First-principles data

| Compound | Symmetry | Method | Result |
|---|---|---|---|
| cubic double perovskite barium magnesium rhenium oxide | - | DFT-r2SCAN | colour CIELAB (L*) 45; colour CIELAB (a*) 0.00; colour CIELAB (b*) -9; colour CIELAB (C*) 9 |
| Mg₆NiBi₂ | P-62m | DFT-r2SCAN | volume 22.4 Å³/atom |